Simulation summary

At the r2SCAN meta-GGA level, Sr5Bi2O2 (P4/mmm) shows a cell volume (Z = 1) of 260.6 Å³.

According to r2SCAN meta-GGA, HfS2 (Pca21, no. 29) has a cell volume of 237.4 Å³, a number of atoms in the cell of 12 and a volume per atom of 19.78 Å³.

At the r2SCAN meta-GGA level, Ba2Ag4BiAs3 (P-4m2, no. 115) shows a cell volume of 248.2 Å³, a number of atoms in the cell of 10 and a volume per atom of 24.82 Å³.

At the vdW-DF level, CaNi2As2 (I4/mmm, no. 139) shows a cell volume (10 atoms) of 180.0 Å³.

According to GGA-PBEsol, TiFe2In (Fm-3m, no. 225) has a cell volume of 215.0 Å³ and a number of atoms in the cell of 16.

According to optB88-vdW, MgHfN2 (Pnma, no. 62) has a cell volume of 212.2 Å³, a number of atoms in the cell of 16 and a volume per atom of 13.26 Å³.

At the GGA-PBEsol level, SnSiO4 (C2221, no. 20) shows a cell volume (24 atoms) of 387.5 Å³.

At the r2SCAN+D3(BJ)-ATM level, NaLaZr2O6 (Imm2, no. 44) shows a cell volume of 268.7 Å³ and a number of formula units Z of 2.

At the N12 level, GaAlN2 (P4/mmm, no. 123) shows a cell volume of 34.60 Å³ and a number of formula units Z of 1.

According to SG4, Co4CdInGe4 (C2/m) has a cell volume of 295.7 Å³ and a number of formula units Z of 2.

According to EAM (force field), half-Heusler ZrPdPb has a cell volume of 310.6 Å³, a number of atoms in the cell of 12 and a volume per atom of 25.89 Å³.

At the HSE06 hybrid DFT level, La2CrMoO8 (C2, no. 5) (remark: doubtful) shows a cell volume of 327.2 Å³, a number of formula units Z of 2 and a volume per atom of 13.63 Å³.